- amorphous tungsten-zinc (76 at.% W and 24 at.% Zn): r2SCAN meta-GGA (remark: a learned potential made the glass; some cells are partly ordered) ρ$_{KG}$(300 K) 168 μΩ cm
- ZrNi$_{2}$Ga/CdSe(10$\bar{1}$0) interface: r2SCAN meta-GGA interface energy E$_{int}$ -0.27 J/m^2
- Cu$_{2}$Na$_{2}$S$_{4}$Zr (C2/m, #12): r2SCAN meta-GGA hull distance 1 meV/atom, cohesive energy 4.27 eV/atom, crystallographic density D$_{x}$ 3.91 g/cm3
- LaO$_{3}$Y (R$\bar{3}$, #148): an estimate of Ce³⁺'s light (r2SCAN+U ΔSCF and a learned potential's force constants) estimated Stokes shift for trivalent cerium 0.51 eV, estimated bandwidth of each component of the Ce³⁺ emission doublet at 300 K 306 meV
- MoN$_{8}$Na$_{4}$Pu$_{3}$ (Cm, #8): r2SCAN meta-GGA Bader partial charge averaged over Na sites 0.85 e, Bader partial charge averaged over Pu sites 2.05 e, Bader partial charge averaged over Mo sites 2.15 e, Bader partial charge averaged over N sites -1.46 e
- NaI(100) [Fm$\bar{3}$m]/AgYTe$_{2}$(001) [P$\bar{4}$2$_{1}$m] heterostructure: r2SCAN+rVV10 with HSE06 band edges ΔE$_{v}$ (NaI relative to AgYTe$_{2}$) -2.01 eV, ΔE$_{c}$ (NaI relative to AgYTe$_{2}$) 1.02 eV
- Ca$_{3}$Fe$_{2}$N$_{4}$ (Imm2, #44): r2SCAN meta-GGA electron band mass 1.80 m_0
- C14H12O2S2 (P-1): r2SCAN+rVV10 distance between the nearest carbon and hydrogen atoms 1.08 Å, smallest carbon–carbon separation d$_{min}$ 1.39 Å, distance between the nearest oxygen and sulfur atoms 1.49 Å
- MgNb$_{2}$O$_{6}$ (Amm2, #38): PBEsol+U (remark: doubtful) electron band mass 1.67 m_0
- C$_{12}$H$_{12}$B$_{2}$N$_{4}$ (P2$_{1}$/c, #14): HSE06 hybrid DFT calculated band-gap energy 4.0 eV
- BaMg$_{3}$N$_{4}$Ti (Cm, #8): r2SCAN meta-GGA cell volume per atom 14 Å³/atom
- ordered In$_{0.75}$Ga$_{0.25}$As (P$\bar{4}$m2, #115), (110) in-plane biaxial strain of +1.5%, no out-of-plane cell relaxation: BEEF-vdW (remark: without LO-TO splitting) highest optical phonon frequency at Γ 224 cm^-1